DFT results

We ran MACE-MPA-0 (machine-learned potential) on Hf2VPt (No. 225) and found that its formation energy is -0.5 eV per atom.

We ran r2SCAN+rVV10 on Nb2NiSeS4 (No. 63) and found that its formation energy is -1.0 eV per atom.

We ran RPA@r2SCAN on HfZr2SiO8 (No. 121) and found that its formation energy is -3.5 eV per atom.

When CsKH2 (R3m) is calculated with AM05 (remark: doubtful: it includes the strain energy of another functional's geometry), the formation energy is -0.1 eV per atom.

When Ti5CuSn2 (No. 140) is calculated with GGA-PBEsol, the formation energy is -0.3 eV per atom.

We ran r²SCAN on ordered Cu2Te0.5Se2.5 (No. 59) and found that its formation energy is -0.1 eV per atom.

When PtTaF6 (No. 225) is calculated with rMS-RPBEl (remark: doubtful: it includes the strain energy of another functional's geometry), the formation energy is -1.9 eV per atom.

We ran SevenNet-l3i5 (machine-learned potential) on RuGe (No. 12) and found that its formation energy is -0.2 eV per atom.

We ran r²SCAN on La5Pt2Bi (I4/mcm) and found that its formation energy is -1.0 eV per atom.

We ran HSE on InTaF6 (No. 148) and found that its formation energy is -3.0 eV per atom.

When V3(PO4)4 (No. 15) is calculated with r2SCAN+U+rVV10, the formation energy is -2.3 eV per atom.

We ran MS-PBEl on Cs3SbF6 (No. 146) (remark: doubtful: it includes the strain energy of another functional's geometry) and found that its formation energy is -2.5 eV per atom.